DFT results

Within EAM (force field), CuNi2Co (P4/mmm) is found to have a unit-cell volume of 44.70 Å³ and a number of formula units Z of 1.

D022 TiAl$_{3}$ was studied in r2SCAN-L, where its unit cell volume (8 atoms) equals 123.9 Å³.

Within WC, Ni2GeS4 (Fd-3m) is found to have a volume of the unit cell of 918.1 Å³, a number of formula units Z of 8 and a volume per atom of 16.39 Å³.

Within DFT (PBEsol), LaYRu$_{4}$Si$_{4}$ (Cmmm) is found to have a unit-cell volume of 335.7 Å³, a number of atoms in the cell of 20 and a volume per atom of 16.79 Å³.

In$_{4}$Au$_{4}$BiSb$_{3}$ (P$\bar{4}$3m) was studied in DFT (r2SCAN), where its conventional cell volume (12 atoms) equals 306.6 Å³.

Within GFN1-xTB (tight binding), Si3Ge5 (Cm) is found to have a cell volume of 389.1 Å³ and a number of formula units Z of 2.

HfSnO$_{4}$ (Cmmm) was studied in hybrid DFT (HSE06), where its unit-cell volume (12 atoms) equals 148.0 Å³ and its volume per atom equals 12.33 Å³.

kotulskite (PdTe) was studied in SOGGA, where its conventional cell volume equals 82.80 Å³, its number of atoms in the cell equals 4 and its volume per atom equals 20.70 Å³.